DFT results

Within MACE-MPA-0 (machine-learned potential), tetragonal TaAgPdCu [P4/nmm] is found to have a ΔE_mix vs. P4/mmm TaAg2Cu and P4/mmm TaPd2Cu of 7.943 meV/atom.